MoTe2 (space group Cmce, #64) was studied in r2SCAN+rVV10, where its V_zz at the Mo nucleus equals -7.09 ×10²¹ V/m², its EFG asymmetry (Mo) equals 0.04, its Mo quadrupolar coupling magnitude equals 3.77 MHz and its highest-frequency Mo NQR line equals 1.13 MHz.
Within r2SCAN, Ca2AgSbS4 (space group Fmm2, #42) is found to have a Kurtz–Perry effective second-harmonic generation coefficient d_KP of 17.5 pm/V, a max. d_SHG (all polarizations parallel) of 23.9 pm/V and a Miller's ratio of 0.050 pm/V.
BaPtCl4 (space group I-4m2, #119) was studied in r2SCAN+rVV10, where its d_NN(Pt–Cl) equals 2.31 Å and its d_NN(Ba–Cl) equals 3.13 Å.
RbMgPuBr6 (space group P-31c, #163) was studied in r2SCAN+rVV10, where its magnetic moment at the Pu site equals 4.80 μ_B.
Within r2SCAN, Zr4CdGa (space group I422, #97) (+1% uniaxial strain along [110]) is found to have a mean transverse strain ε_trans of -0.360 %.
Within MN15-L, Fe5Ga (space group C2/m) (+2.4% uniaxial strain along [010]) is found to have a density of electronic states g(E) within roughly 0.2 eV on either side of the Fermi level of 0.552 states/eV per atom, a spin polarisation near the Fermi level of -53.64 % and a maximum spin magnetic moment on a single atom of 2.879 μ_B.
Y5InSn2 (space group I4/mcm) was studied in r2SCAN, where its total DOS at the Fermi energy calculated with SOC equals 0.52 per eV per atom.
Ca2CuAu3Zn4 (space group P-4m2, #115) was studied in r2SCAN, where its L* (CIELAB colour) equals 89, its CIELAB a* equals 0.00, its b* coordinate in CIELAB colour space equals 4 and its colour coordinate C* (CIELAB) equals 4.